Simulation summary

1. (10-10) Sc6Sn2O surface [P-3m1, No. 164]: r2SCAN meta-GGA work function φ 3.81 eV
2. SrZn2Cl5F [Cm, No. 8]: r2SCAN meta-GGA highest Γ-point phonon frequency of the simulation cell 382.9 1/cm
3. CrGeON [Pmc21, No. 26]: r2SCAN meta-GGA Cr-site Vzz 4.70 ×10²¹ V/m², asymmetry parameter of the electric field gradient at Cr 0.03, magnitude of CQ(Cr) 17.0 MHz, highest Cr NQR frequency 8.52 MHz, Ge-site Vzz -14.2 ×10²¹ V/m², asymmetry parameter of the electric field gradient at Ge 0.04
4. orthorhombic indium molybdate: r2SCAN meta-GGA volume 18.5 Å³ per atom
5. BaAu2O4 [I41/a, No. 88], F_O center: HSE06 hybrid DFT transition level ε(+/0) measured from the VBM 1.70 eV, transition level ε(+/0) measured down from the CBM 1.39 eV
6. RbScTi2O6 [C2/c, No. 15]: r2SCAN meta-GGA hull distance 123 meV per atom, energy of cohesion 6.29 eV/atom, mass per unit volume 3.23 g cm⁻³
7. RbHgCrF6 [P312, No. 149]: r²SCAN+U absolute local spin moment on Cr including SOC 2.41 μB
8. SrPbSO6 [P312]: GLLB-SC calculated smallest valence-to-conduction band gap at the same k-point 3.448 eV
9. CaPd6In [P-6m2, No. 187]: r2SCAN meta-GGA ΔEf -0.48 eV/atom
10. Sc3Bi2N2 [R-3m, No. 166]: r²SCAN+D4 interlayer sliding barrier 1.12 meV/Å^2, barrier height for layer gliding (at the higher-barrier gap where there are two) 1.12 meV/Å^2
11. Tl2AgICl4 [P2/m, No. 10]: r²SCAN+rVV10 hull distance 91 meV per atom, energy of cohesion 2.62 eV/atom, mass per unit volume 5.85 g cm⁻³, energy of formation including the spin-orbit interaction -0.751 eV/atom
12. Ta5Rh [C2/m, No. 12]: r2SCAN meta-GGA L* value 83, CIELAB red-green coordinate a* 0.00, colour coordinate b* 5, chroma (C*ab) 5